compound	space group	theory	unit-cell volume [Å³]	number of atoms in the cell
HfTaSi	I4/mmm	r²SCAN	212.5	12